DFT results

HSE06 hybrid DFT gives tetragonal Pt2Ag3 (space group I4/mmm, No. 139) a unit cell volume of 164.2 Å³ and a number of atoms in the cell of 10. r²SCAN+rVV10 gives monoclinic BaGdCl5 (space group C2/c, No. 15) a unit cell volume of 716.5 Å³, a number of atoms in the cell of 28 and a volume per atom of 25.59 Å³. HSE06 hybrid DFT gives tetragonal MnIr8 (space group I4/mmm, No. 139) a unit cell volume (18 atoms) of 252.5 Å³. r2SCAN meta-GGA predicts that rhombohedral SrPbO3 (space group R-3, No. 148) has a cell volume (hexagonal axes) of 477.9 Å³ and a number of formula units Z of 6. DFT-LDA gives orthorhombic Cu6B2C3O3 (space group Pmm2, No. 25) a cell volume of 136.8 Å³ and a number of atoms in the cell of 14. BLYP+U gives KSbF6 (space group R-3) a conventional cell volume (hexagonal axes, 24 atoms) of 414.5 Å³ and a volume per atom of 17.27 Å³. HSE06 hybrid DFT predicts that orthorhombic CsRbPdF4 (space group Pmmm, No. 47) has a volume of the unit cell (Z = 1) of 165.4 Å³ and a volume per atom of 23.63 Å³. HSE12s predicts that monoclinic InAl3N3Sb (space group Cm, No. 8) has a cell volume (16 atoms) of 256.9 Å³. HSEsol gives CoFe8Pt3 (space group P2/m) a unit-cell volume (Z = 1) of 157.9 Å³. PET-OMat-S+D3(BJ) (machine-learned potential) predicts that trigonal HgZnS2 (space group P3m1, No. 156) has a volume of the unit cell of 90.01 Å³ and a number of formula units Z of 1. HSE06+D3 gives orthorhombic SiSSe (space group Ima2, No. 46) a unit cell volume (12 atoms) of 339.9 Å³. SevenNet-l3i5 (machine-learned potential) gives Co2Si (space group Fm-3m) a cell volume of 144.6 Å³ and a number of atoms in the cell of 12. r2SCAN meta-GGA gives Cu7Si (space group Fm-3m) a unit cell volume (32 atoms) of 368.3 Å³ and a volume per atom of 11.51 Å³. MACE-MPA-0 (machine-learned potential) predicts that half-Heusler VFeSb has a unit cell volume of 194.4 Å³, a number of formula units Z of 4 and a volume per atom of 16.20 Å³. r2SCAN meta-GGA predicts that orthorhombic Al5Sb3Se3 (space group Pmm2, No. 25) has a volume of the unit cell (Z = 1) of 313.2 Å³. PET-OMAD-S (machine-learned potential) gives trigonal KCu3S2 (space group P-3m1, No. 164) a volume of the unit cell of 136.0 Å³, a number of atoms in the cell of 6 and a volume per atom of 22.67 Å³. GGA-PBEsol predicts that tetragonal Cs2InBr5 (space group P4/mmm, No. 123) has a unit cell volume of 318.4 Å³, a number of atoms in the cell of 8 and a volume per atom of 39.79 Å³. vdW-DF3-opt2 gives hexagonal La2Ni2GaAs (space group P-6m2, No. 187) a unit cell volume of 124.9 Å³ and a number of atoms in the cell of 6. r²SCAN+D3(BJ) gives monoclinic NbSe2Br2 (space group C2/m, No. 12) a cell volume V of 514.6 Å³ and a number of atoms in the cell of 20. DFT-LDA predicts that hexagonal LuSe (space group P6_3/mmc, No. 194) has a unit cell volume of 84.72 Å³ and a number of formula units Z of 2. r2SCAN meta-GGA gives orthorhombic Sr5P2O2 (space group Cmcm, No. 63) a conventional cell volume of 3591 Å³ and a number of formula units Z of 16. HSE12s gives Ti2TaCu3 (space group Pmmm) (remark: doubtful: it relaxed to a cell whose proportions differ from the given one's by over 8%) a volume of the conventional unit cell (Z = 1) of 87.77 Å³. DFT-LDA gives YMoB4 (space group P6/mmm) a unit cell volume of 57.89 Å³ and a number of atoms in the cell of 6. r2SCAN meta-GGA gives NiPt3Zn4 (space group Cmmm) a cell volume V of 217.6 Å³ and a number of formula units Z of 2. r²SCAN+D3(BJ) predicts that monoclinic Ca2Pd2Zn (space group C2/m, No. 12) has a volume of the unit cell of 207.5 Å³ and a number of formula units Z of 2. r2SCAN meta-GGA predicts that tetragonal NbReOs2 (space group P4/mmm, No. 123) has a unit-cell volume of 60.40 Å³ and a number of formula units Z of 1. GFN1-xTB (tight binding) gives trigonal HfSi5C3Ge3 (space group P3m1, No. 156) a volume of the unit cell of 198.8 Å³ and a number of formula units Z of 1. HSEsol predicts that Zn30PtTe24S5 (space group C2) has a unit cell volume (120 atoms) of 3130 Å³. r2SCAN meta-GGA gives triclinic Sr4Re7O28Cl (space group P1, No. 1) a cell volume V of 783.6 Å³ and a number of atoms in the cell of 40. PET-OMat-S (machine-learned potential) predicts that tetragonal TiIn (space group P4/mmm, No. 123) has a unit cell volume (2 atoms) of 38.45 Å³. r2SCAN meta-GGA gives tetragonal Pt2CdGa (space group P4/mmm, No. 123) a conventional cell volume (Z = 1) of 63.64 Å³ and a volume per atom of 15.91 Å³. optB86b-vdW gives Fe2P-type Pd2Si a unit cell volume of 127.8 Å³ and a number of formula units Z of 3.